{"formula": "CaEu2AsBr3", "sg": "P4/mmm", "xc": "r2SCAN+rVV10", "5d orbital population per Eu atom (occupied states)": 1.3, "occupied Eu 5d band centre relative to E_F [eV]": -4.25, "4f orbital population per Eu atom (occupied states)": 6.9, "occupied Eu 4f band centre relative to E_F [eV]": -0.34, "4s orbital population per As atom (occupied states)": 1.5, "occupied As 4s band centre relative to E_F [eV]": -10.44}